Computed values

ScRu3Al2 (Cmmm), (010) surface / DFT (r2SCAN) (remark: on (010), with the saddle 0.28 eV below the gas) / r2SCAN E_act for surface dissociation of N₂ (gas-phase initial state) 0.00 eV